First-principles data

| formula | space group | method | remark | result |
|---|---|---|---|---|
| cubic scandium nitride | - | r²SCAN | - | cell volume V (8 atoms) 91.04 Å³; volume per atom 11.38 Å³ |
| Fr$_3$Y$_2$LuS$_6$ | C2/m | r²SCAN | - | unit cell volume (24 atoms) 708.4 Å³ |
| Al$_2$Ga$_3$NP$_4$ | C2 | MACE-MPA-0+D3(BJ) (machine-learned potential) | - | unit cell volume 357.3 Å³; number of formula units Z 2; volume per atom 17.86 Å³ |
| SnSi3O8 | P3m1 | MACE-MPA-0 (machine-learned potential) | - | cell volume 237.2 Å³; number of formula units Z 1 |
| MnZnSb | P21/m | r²SCAN | - | conventional cell volume (6 atoms) 113.8 Å³; volume per atom 18.96 Å³ |
| Au2Hg2Sc2TeS5 | P1 | GGA-PBEsol | - | conventional cell volume (12 atoms) 293.9 Å³; volume per atom 24.49 Å³ |
| CdMgSSe | P3m1 | SevenNet-l3i5 (machine-learned potential) | - | conventional cell volume (4 atoms) 106.5 Å³ |
| Cd3AsCl3 | Pm | PET-OMat-S (machine-learned potential) | - | unit cell volume 236.0 Å³; number of atoms in the cell 7; volume per atom 33.72 Å³ |
| Mn$_2$NiS$_2$Se | P3m1 | GGA-PBEsol | doubtful | unit cell volume 90.40 Å³; number of atoms in the cell 6 |
| Ag2CuP4O12 | C2/c | r2SCAN+U | - | conventional cell volume (76 atoms) 974.3 Å³ |
| Sc$_2$InS | R3m | vdW-DF3-opt2 | - | unit-cell volume (hexagonal axes) 247.2 Å³; number of atoms in the cell 12 |
| rock-salt indium monotelluride | - | MS2 | - | cell volume V 233.2 Å³; number of formula units Z 4; volume per atom 29.15 Å³ |